{"formula": "Ni2B", "sg": "P63/mmc", "xc": "PBEsol+DMFT", "electronic specific heat coefficient Cel/T [mJ/(mol K²)]": 5.127}
{"formula": "Hf2Ru", "sg": "P4/mmm", "xc": "PBEsol+DMFT", "electronic specific heat coefficient Cel/T [mJ/(mol K²)]": 5.298}
{"formula": "orthorhombic NiPtSr", "sg": "Imma", "xc": "PBEsol+DMFT", "electronic specific heat coefficient Cel/T [mJ/(mol K²)]": 10.113}
{"formula": "NiV2S4", "sg": "C2/m", "xc": "PBEsol+DMFT", "electronic specific heat coefficient Cel/T [mJ/(mol K²)]": 17.892}
{"formula": "Pd3InSnSe2", "sg": "R-3m", "xc": "PBEsol+DMFT", "electronic specific heat coefficient Cel/T [mJ/(mol K²)]": 8.603}
{"formula": "orthorhombic NiCo3", "sg": "Pmmn", "xc": "PBEsol+DMFT", "electronic specific heat coefficient Cel/T [mJ/(mol K²)]": 73.88}
{"formula": "orthorhombic RuIr3O8", "sg": "Immm", "case": "uniaxial [100] strain of +3%, laterally clamped", "xc": "PBEsol+DMFT", "electronic specific heat coefficient Cel/T [mJ/(mol K²)]": 19.20}
{"formula": "Ca2CuO4", "sg": "I4/mmm", "case": "on the lattice of Sr2CuO4", "xc": "PBEsol+DMFT", "electronic specific heat coefficient Cel/T [mJ/(mol K²)]": 2.121}
{"formula": "cubic Al2NiPt", "sg": "Fm-3m", "xc": "PBEsol+DMFT", "electronic specific heat coefficient Cel/T [mJ/(mol K²)]": 3.816}
{"formula": "tetragonal Pd2SSe", "sg": "P-4m2", "xc": "PBEsol+DMFT", "electronic specific heat coefficient Cel/T [mJ/(mol K²)]": 0.932}
{"formula": "tetragonal MgNi3", "sg": "I4/mmm", "case": "in the Pd3Mg lattice", "xc": "PBEsol+DMFT", "electronic specific heat coefficient Cel/T [mJ/(mol K²)]": 64.48}
{"formula": "trigonal Cu2Ni2Co", "sg": "P-3m1", "case": "(10-10)-oriented surface, 8.6-Å-thick slab", "xc": "PBEsol+DMFT", "electronic specific heat coefficient Cel/T [mJ/(mol K²)]": 76.80}